DFT results

| Crystal | Symmetry | Functional | Result |
|---|---|---|---|
| Rb2LiCrI6 | P-3m1 | PET-OMat-S (machine-learned potential) | volume of the conventional unit cell (Z = 1) 409.3 Å³ |
| orthorhombic aluminium thiophosphate | I222, #23 | r²SCAN+rVV10 | volume of the conventional unit cell 292.9 Å³; number of atoms in the cell 12 |